First-principles data

With PET-OMat-S (machine-learned potential), we obtain for Zn2Cd3SSe4 in Imm2 a cell volume of 530.4 Å³, a number of formula units Z of 2 and a volume per atom of 26.52 Å³.
Calculations on Cu28SiO4 in P-43m with r2SCAN yield a volume of the unit cell (33 atoms) of 392.0 Å³ and a volume per atom of 11.88 Å³.
With PBE, we obtain for NaGaSe2 in I-42d a volume of the unit cell of 446.5 Å³, a number of formula units Z of 4 and a volume per atom of 27.91 Å³.
With MACE-MPA-0 (machine-learned potential), we obtain for B2 AgZn a unit cell volume (Z = 1) of 32.18 Å³.
With OFR2, we obtain for Ir3Au in P4/mmm a volume of the unit cell (4 atoms) of 59.46 Å³.
With r²SCAN+rVV10, we obtain for RhPS in P2_13 a conventional cell volume (Z = 4) of 180.4 Å³.
Calculations on ScPtGaGe in Cmc2_1 with r2SCAN yield a volume of the conventional unit cell (16 atoms) of 270.6 Å³.
Calculations on CoBiS in Pmn2_1 with r²SCAN+SOC yield a volume of the conventional unit cell (6 atoms) of 109.6 Å³.
With PET-OMAD-S (machine-learned potential), we obtain for HfTi3Rh4As4 in P-43m a unit cell volume of 203.0 Å³ and a number of formula units Z of 1.
With LDA, we obtain for ScNiAs in F-43m a unit cell volume of 184.8 Å³, a number of atoms in the cell of 12 and a volume per atom of 15.40 Å³.
With PBEsol, we obtain for ilmenite zinc metastannate a cell volume V (hexagonal axes) of 342.2 Å³ and a number of atoms in the cell of 30.
Calculations on K2PbBr4 in C2/m with r2SCAN yield a conventional cell volume (Z = 2) of 506.3 Å³ and a volume per atom of 36.17 Å³.
With PET-MAD-S 1.6 (machine-learned potential), we obtain for CSi3 in P3m1 a cell volume of 58.18 Å³, a number of formula units Z of 1 and a volume per atom of 14.55 Å³.
Calculations on Hg2MgTe3 in P-3m1 with BEEF-vdW yield a cell volume V (Z = 1) of 177.9 Å³.
Calculations on Cs4Sr3Br10 in I4/mmm with r²SCAN+rVV10 yield a volume of the unit cell (Z = 2) of 1436 Å³.
Calculations on Cu2ZnI4 in I-42m with r²SCAN+rVV10 yield a unit cell volume of 423.9 Å³, a number of atoms in the cell of 14 and a volume per atom of 30.28 Å³.
With PET-MAD-S 1.6 (machine-learned potential), we obtain for Cd2Ag3In3 in P-6m2 a volume of the conventional unit cell of 166.2 Å³ and a number of formula units Z of 1.
Calculations on Y6Pb3GeSi4 in P1 with r2SCAN yield a unit cell volume of 335.3 Å³ and a number of atoms in the cell of 14.
Calculations on RbAg2AuSe2 in Pnnm with r²SCAN+rVV10 yield a conventional cell volume of 320.9 Å³ and a number of atoms in the cell of 12.
Calculations on half-Heusler YNiBi with PBEsol yield a volume of the conventional unit cell of 260.9 Å³ and a number of formula units Z of 4.
Calculations on AuCu2NiSn2 in C2/m with r²SCAN+rVV10 yield a volume of the unit cell of 385.2 Å³, a number of atoms in the cell of 24 and a volume per atom of 16.05 Å³.
With PBEsol, we obtain for SrIn2SnO6 in R-3 a unit cell volume (hexagonal axes, 30 atoms) of 464.5 Å³.
Calculations on Li2CN2 in R-3m with HSE06 yield a unit cell volume (hexagonal axes) of 159.3 Å³ and a number of atoms in the cell of 15.
With optB88-vdW, we obtain for SrZn2GeP in I4mm a cell volume V (10 atoms) of 216.3 Å³.
With r2SCAN, we obtain for ScZr2Au3 in Cmmm a unit cell volume (24 atoms) of 476.4 Å³ and a volume per atom of 19.85 Å³.
Calculations on Mg3Ir2PtIn3 in P-62m with HSE06 yield a conventional cell volume of 158.6 Å³, a number of formula units Z of 1 and a volume per atom of 17.63 Å³.
Calculations on Ta4CoFe3 in P4/mmm with PET-OMat-S (machine-learned potential) yield a cell volume (8 atoms) of 115.3 Å³.
Calculations on ZrTi2NiSi4 in Pmm2 with r2SCAN yield a unit cell volume (8 atoms) of 119.6 Å³ and a volume per atom of 14.95 Å³.
Calculations on CsRb2KI4 in P2/m with r²SCAN+rVV10 yield a unit-cell volume of 395.0 Å³, a number of formula units Z of 1 and a volume per atom of 49.38 Å³.
With r²SCAN+rVV10, we obtain for Ac2SiF2 in P-3m1 a unit cell volume of 124.0 Å³ and a number of atoms in the cell of 5.
With r²SCAN+rVV10, we obtain for Hf3Zn3N in Fd-3m a volume of the unit cell (Z = 16) of 1684 Å³.
With MACE-MPA-0 (machine-learned potential), we obtain for NiCuAl in P3m1 a volume of the unit cell (Z = 1) of 37.30 Å³.